Simulation summary

When AlBr₂GeI₄ (space group I4̄2m) is calculated with r2SCAN+rVV10, the unit-cell volume (Z = 4) is 1878 Å³.
When MnNiO₆Sc₂ (space group R3) is calculated with r2SCAN+U, the unit-cell volume (hexagonal axes) is 314.7 Å³, the number of formula units Z is 3 and the volume per atom is 10.49 Å³.
When AlCY₃ (space group Pm3̄m) is calculated with DFT (r2SCAN), the unit-cell volume (5 atoms) is 116.7 Å³.
When Ba₃Fe₃O₇ (space group P4/mmm) is calculated with r2SCAN+U, the volume of the conventional unit cell (Z = 1) is 191.9 Å³ and the volume per atom is 14.76 Å³.
When LiH2PO4 (space group Pna21) is calculated with DFT (r2SCAN), the volume of the conventional unit cell is 326.1 Å³ and the number of formula units Z is 4.
When rhombohedral BiFeO₃ (space group R3c) is calculated with DFT (r2SCAN), the unit cell volume (hexagonal axes, Z = 6) is 373.5 Å³ and the volume per atom is 12.45 Å³.
When Hf3ZrS8 (space group P-3m1) is calculated with rVV10, the unit cell volume is 273.6 Å³ and the number of atoms in the cell is 12.
We ran r2SCAN+rVV10 on Cs3Li2Cl5 (space group Imm2) and found that its conventional cell volume (20 atoms) is 569.0 Å³ and its volume per atom is 28.45 Å³.